DFT results

HSE06 with spin–orbit coupling gives negative charge carriers (e⁻) in cubic PtIn₈O₈ [Fm3̄m] a max. power factor/τ (T = 300 K) of 1.6 ×10¹⁰ W/(m K² s), a max. power factor/τ (T = 600 K) of 4.4 ×10¹⁰ W/(m K² s) and a max. power factor/τ (T = 900 K) of 7.9 ×10¹⁰ W/(m K² s). HSE06 with spin–orbit coupling gives free holes in monoclinic Cs₂KRh(CN)₆ [P2₁/c] (remark: The holes are so heavy that they may hop rather than move in bands, which the calculation assumes) a max. power factor/τ (T = 300 K) of 0.83 ×10¹⁰ W/(m K² s), a max. power factor/τ (T = 600 K) of 0.68 ×10¹⁰ W/(m K² s) and a max. power factor/τ (T = 900 K) of 0.72 ×10¹⁰ W/(m K² s). r2SCAN with spin–orbit coupling predicts that free holes in tetragonal Cu₂AlBS₄ [I4̄] has a max. power factor/τ (T = 300 K) of 22 ×10¹⁰ W/(m K² s), a max. power factor/τ (T = 600 K) of 40 ×10¹⁰ W/(m K² s) and a max. power factor/τ (T = 900 K) of 46 ×10¹⁰ W/(m K² s). HSE06 with spin–orbit coupling predicts that negative charge carriers (e⁻) in tetragonal AgHg₂GaS₄ [I4̄2m] has a max. power factor/τ (T = 300 K) of 1.4 ×10¹⁰ W/(m K² s), a max. power factor/τ (T = 600 K) of 3.9 ×10¹⁰ W/(m K² s) and a max. power factor/τ (T = 900 K) of 7.0 ×10¹⁰ W/(m K² s). r2SCAN with spin–orbit coupling gives negative charge carriers (e⁻) in orthorhombic Ba₃SiO [Pnma] (remark: The undoped crystal's own electrons and holes change the coefficient by 10 μV/K or more up to 10¹⁹ per cm³ at 600 K and up to 10¹⁹ at 900 K, and the second set's often at heavier doping and lower temperature too. Those values hang on the gap, and on giving electrons and holes the same relaxation time. r2SCAN usually makes a gap too narrow. HSE06 gives these bands a gap of 0.60 eV) a max. power factor/τ (T = 300 K) of 5.4 ×10¹⁰ W/(m K² s), a max. power factor/τ (T = 600 K) of 17 ×10¹⁰ W/(m K² s) and a max. power factor/τ (T = 900 K) of 30 ×10¹⁰ W/(m K² s). r2SCAN with spin–orbit coupling predicts that negative charge carriers (e⁻) in monoclinic niobium dioxide [C2/m] (remark: The undoped crystal's own electrons and holes change the coefficient by 10 μV/K or more up to 10²⁰ per cm³ at 300 K, up to 10²¹ at 600 K and up to 10²¹ at 900 K, and the second set's often at heavier doping and lower temperature too. Those values hang on the overlap, and on giving electrons and holes the same relaxation time. r2SCAN can close a real gap. HSE06 gives these bands a gap of 0.33 eV) has a max. power factor/τ (T = 300 K) of 5.0 ×10¹⁰ W/(m K² s), a max. power factor/τ (T = 600 K) of 8.4 ×10¹⁰ W/(m K² s) and a max. power factor/τ (T = 900 K) of 8.7 ×10¹⁰ W/(m K² s). r2SCAN with spin–orbit coupling gives holes in Na2TiO3 [C2/c] a max. power factor/τ (T = 300 K) of 16 ×10¹⁰ W/(m K² s), a max. power factor/τ (T = 600 K) of 27 ×10¹⁰ W/(m K² s) and a max. power factor/τ (T = 900 K) of 29 ×10¹⁰ W/(m K² s). HSE06 with spin–orbit coupling predicts that free holes in monoclinic Ca₄Te₂SeS [P2/m] has a peak τ-scaled power factor σS²/τ at 600 K under the constraint abs(S) ≥ 100 μV K⁻¹ of 7.8 ×10¹⁰ W/(m K² s) and a peak τ-scaled power factor σS²/τ at 900 K under the constraint abs(S) ≥ 100 μV K⁻¹ of 17 ×10¹⁰ W/(m K² s). r2SCAN with spin–orbit coupling predicts that free holes in tetragonal YBi₂O₄Cl [P4/mmm] has a max. power factor/τ (T = 300 K) of 11 ×10¹⁰ W/(m K² s), a max. power factor/τ (T = 600 K) of 34 ×10¹⁰ W/(m K² s) and a max. power factor/τ (T = 900 K) of 52 ×10¹⁰ W/(m K² s). r2SCAN with spin–orbit coupling gives free holes in cubic Ga₈SbAs₇ [F4̄3m] (remark: The undoped crystal's own electrons and holes change the coefficient by 10 μV/K or more up to 10¹⁸ per cm³ at 600 K and up to 10¹⁹ at 900 K, and the second set's often at heavier doping and lower temperature too. Those values, of which some even have their sign reversed, hang on the gap, and on giving electrons and holes the same relaxation time. r2SCAN usually makes a gap too narrow. HSE06 gives these bands a gap of 0.83 eV) a max. power factor/τ (T = 300 K) of 6.5 ×10¹⁰ W/(m K² s), a max. power factor/τ (T = 600 K) of 23 ×10¹⁰ W/(m K² s) and a max. power factor/τ (T = 900 K) of 44 ×10¹⁰ W/(m K² s). HSE06 with spin–orbit coupling gives free holes in rhombohedral platinum diselenide [R3̄m] a max. power factor/τ (T = 300 K) of 8.5 ×10¹⁰ W/(m K² s), a max. power factor/τ (T = 600 K) of 21 ×10¹⁰ W/(m K² s) and a max. power factor/τ (T = 900 K) of 36 ×10¹⁰ W/(m K² s). r2SCAN with spin–orbit coupling gives free holes in monoclinic Cu₂ZnGeTe₃S [Cm] (remark: The undoped crystal's own electrons and holes change the coefficient by 10 μV/K or more up to 10¹⁹ per cm³ at 300 K, up to 10²⁰ at 600 K and up to 10²⁰ at 900 K, and the second set's often at heavier doping and lower temperature too. Those values, of which some even have their sign reversed, hang on the overlap, and on giving electrons and holes the same relaxation time. r2SCAN can close a real gap. HSE06 gives these bands a gap of 0.41 eV) a peak τ-scaled power factor σS²/τ at 600 K under the constraint abs(S) ≥ 100 μV K⁻¹ of 31 ×10¹⁰ W/(m K² s). HSE06 with spin–orbit coupling gives negative charge carriers (e⁻) in ordered inverse spinel magnesium gallate [P4₁22] a max. power factor/τ (T = 300 K) of 2.3 ×10¹⁰ W/(m K² s), a max. power factor/τ (T = 600 K) of 6.3 ×10¹⁰ W/(m K² s) and a max. power factor/τ (T = 900 K) of 11 ×10¹⁰ W/(m K² s). HSE06 with spin–orbit coupling predicts that negative charge carriers (e⁻) in orthorhombic Cs₂Te₅ [Cmcm] has a peak τ-scaled power factor σS²/τ at 300 K under the constraint abs(S) ≥ 100 μV K⁻¹ of 7.9 ×10¹⁰ W/(m K² s). HSE06 with spin–orbit coupling gives electrons in CuRhO2 [P63/mmc] a max. power factor/τ (T = 300 K) of 20 ×10¹⁰ W/(m K² s), a max. power factor/τ (T = 600 K) of 59 ×10¹⁰ W/(m K² s) and a max. power factor/τ (T = 900 K) of 99 ×10¹⁰ W/(m K² s). HSE06 with spin–orbit coupling predicts that negative charge carriers (e⁻) in orthorhombic Ca₄BiNTe [Cmcm] has a max. power factor/τ (T = 300 K) of 2.8 ×10¹⁰ W/(m K² s), a max. power factor/τ (T = 600 K) of 9.1 ×10¹⁰ W/(m K² s) and a max. power factor/τ (T = 900 K) of 19 ×10¹⁰ W/(m K² s).